GGA-PBEsol gives Ge2Te3 (R-3m) a unit cell volume (hexagonal axes, Z = 3) of 392.9 Å³ and a volume per atom of 26.19 Å³. mBEEF gives RuPt₄ (#87) a conventional cell volume (10 atoms) of 143.1 Å³. r²SCAN predicts that U₇As₂N₁₀ (#164) has a cell volume (19 atoms) of 282.3 Å³. r2SCAN+rVV10 gives Ag11GaMoAs3Se16 (Pm) a cell volume (32 atoms) of 803.8 Å³. GGA-PBE gives BiVSe₄ (#63) a cell volume (24 atoms) of 798.4 Å³. MACE-MPA-0 (machine-learned potential) predicts that Pb₃TaTi₂O₉ (#164) has a unit cell volume (Z = 1) of 195.3 Å³. PET-OMat-S (machine-learned potential) predicts that Sn3GeTe4 (R3m) has a volume of the conventional unit cell (hexagonal axes) of 779.0 Å³, a number of formula units Z of 3 and a volume per atom of 32.46 Å³. r2SCAN+rVV10 predicts that Y8Ge3AsTe4 (R-3m) has a volume of the unit cell (hexagonal axes, Z = 3) of 1307 Å³. GGA-PBEsol gives V2NbSb (Ama2) a volume of the conventional unit cell (Z = 4) of 251.5 Å³. SevenNet-l3i5+D3(BJ) (machine-learned potential) gives Ca4H3F5 (Pm) a unit cell volume (Z = 1) of 143.7 Å³. PET-OMAD-S+D3(BJ) (machine-learned potential) predicts that ZnBr₂ (#166) has a unit-cell volume (hexagonal axes, 9 atoms) of 209.8 Å³. r²SCAN gives CoSi (#71) a cell volume V of 91.85 Å³ and a number of atoms in the cell of 8. GGA-PBEsol gives TaMo₂ (#139) a cell volume V of 96.12 Å³, a number of atoms in the cell of 6 and a volume per atom of 16.02 Å³. r2SCAN+rVV10 predicts that Mg₃Se₂S (#164) has a unit-cell volume (6 atoms) of 116.0 Å³. r²SCAN predicts that TiSb (P63/mmc) has a unit cell volume (8 atoms) of 174.6 Å³. MACE-MPA-0 (machine-learned potential) gives AlB₂ (#191) a conventional cell volume (3 atoms) of 25.19 Å³. r²SCAN gives TiCo₄Au (#216) (remark: doubtful) a unit-cell volume of 304.5 Å³, a number of formula units Z of 4 and a volume per atom of 12.69 Å³. r²SCAN gives Ba₂Gd₂O₅ (#99) a unit-cell volume (Z = 1) of 170.3 Å³. r²SCAN gives Y₂Sc₂GaN₅ (#160) a unit cell volume (hexagonal axes, Z = 3) of 369.1 Å³. r²SCAN predicts that Co₅In₆ (#71) has a unit cell volume of 360.8 Å³ and a number of formula units Z of 2. PBE+U predicts that BaBe2FeO4 (P-62c) has a unit-cell volume (Z = 2) of 200.2 Å³. rVV10 predicts that HfTe (#129) has a cell volume V of 103.5 Å³ and a number of atoms in the cell of 4. r²SCAN gives CrNi12Pt3 (P4/mmm) a volume of the conventional unit cell (16 atoms) of 187.5 Å³ and a volume per atom of 11.72 Å³. r2SCANh gives BaSr₁₅Ge₁₆O₄₈ (#225) a conventional cell volume of 3504 Å³ and a number of atoms in the cell of 320.